First-principles data

[r2SCAN] monoclinic InPt2Si2 in #12: shear modulus = 56.7 GPa, Young's modulus = 151 GPa, Poisson ratio = 0.33, density = 10.9 g/cm³, hydrostatic bulk modulus = 146 GPa, universal anisotropy index = 0.63
[phonons alone in r²SCAN, at 300 K] hexagonal GaIn2Ni3 in #191: mean free path of electrons at 300 K in r2SCAN = 20.2 nm